DFT results

| Crystal | Case | Functional | Remark | +1 → 0 charge transition level above the valence band top, atoms fixed in the relaxed structure of charge state +1 [eV] | Vertical transition level (+1 → 0), depth below the conduction band minimum [eV] |
|---|---|---|---|---|---|
| amorphous ZrO2 | interstitial Br, mean over sites | DFT-HSE06 | this method missed its lab check; a learned potential made the glass; only 3 of 6 sites gave a value | 5.02 | 0.14 |